## Y2AlSi3 in Imm2
GGA-PBEsol results
frequency of the lowest Γ-point optical mode (negative values denote imaginary frequencies): 97.32 cm^-1
λ: 0.548
electronic mean free path at T = 300 K: 5.436 nm

## Pd2SnSb in Pmma
r2SCAN meta-GGA results
avg. Bader vol. (Pd): 19.1 Å^3
avg. Bader vol. (Sn): 20.6 Å^3
avg. Bader vol. (Sb): 22.6 Å^3

## titanium disilicide (010) (Cmcm)/sodium telluride (111) contact
r2SCAN+rVV10 with HSE06 band edges results
remark: this method failed a lab check: a barrier's change between two metals on one substrate
barrier height ΦBn: 0.650 eV
barrier height ΦBp: 2.07 eV

## SrCaZrPbO6 in R3, +1.6% uniaxial strain along [1-100]
DFT-LDA results
calculated E_gap: 2.40 eV

## FeCoNi2 in Cmmm
r2SCAN meta-GGA results
EFG tensor eigenvalue Vzz for Ni: -0.82 ×10²¹ V/m²
EFG asymmetry parameter η at the Ni site: 0.55
Ni quadrupolar coupling magnitude: 3.20 MHz
Ni NQR frequency ν_NQR (highest line): 1.68 MHz

## Fe8O9 in P-1
r2SCAN+U results
net magnetization: 0.00 Bohr magnetons per atom

## TlUF6 in Fm-3m
r2SCAN+U shifted to the HSE06 gap results
direct absorption onset at α = 10 μm⁻¹: 5.44 eV
α_direct at λ = 589 nm: 0.00 per μm
ideal solar conversion efficiency of a 0.5 micron thick PV cell without phonon-assisted absorption: 0.0 %

## Y0.125Gd0.875VO4 in I41/amd, randomly mixed alloy
r2SCAN meta-GGA results
volume per atom: 13.7 Å3/atom

## Na2Hf(OH)6 in R-3
HSE06 hybrid DFT results
calculated E_gap: 6.54 eV

## CrMn6GaN2 in P4/mmm
r2SCAN meta-GGA results
average partial charge on chromium by Bader partitioning: 0.15 e
average partial charge on manganese by Bader partitioning: 0.64 e
average partial charge on gallium by Bader partitioning: -0.62 e
average partial charge on nitrogen by Bader partitioning: -1.67 e

## CaAu2F8 in Pnnm
r2SCAN meta-GGA results
me* along c: 2.4 m0
electron m* (∥ b): 19 m0
electron mass parallel to the a-axis: 35 m0

## LiDyO2 in Pnma
r2SCAN meta-GGA results
energy spacing of the two uppermost valence bands: 0.00 eV